Formula  Space group  Case  Functional  Result
RbTlCl3  R-3  -  r²SCAN+rVV10  volume 32.1 Å³/atom
Cu3Au-type VPt3  -  +1.5% [001] uniaxial strain  HSE06  lowest optical phonon at the zone centre (negative if imaginary) 116.0 cm⁻¹